Computed values

Au-Mg compound AuMg₃ (space group P6₃/mmc) by EAM (force field) -> cell volume (Z = 2) 164.6 Å³, volume per atom 20.57 Å³
cubic BaSi₂ (space group P4₁32) by PBEsol -> cell volume (Z = 4) 295.6 Å³
scandium nickel silicide (Sc₂Ni₂Si) (space group Immm) by vdW-DF2 -> cell volume (10 atoms) 163.7 Å³
Cl₂KPSr₂ (space group P3̄m1) by r²SCAN -> cell volume 182.5 Å³, number of formula units Z 1
TiNbV3Mo (space group R3m) by PBEsol -> cell volume (hexagonal axes) 270.2 Å³, number of formula units Z 3, volume per atom 15.01 Å³
C₄Ge₃HfSi₆ (space group R3m) by LDA -> cell volume (hexagonal axes, 42 atoms) 595.4 Å³
trirutile LiNbO₆W by HSE06 -> cell volume 203.2 Å³, number of atoms in the cell 18
Se₃TeZn₄ (space group P4̄3m) by PBE -> cell volume 200.3 Å³, number of formula units Z 1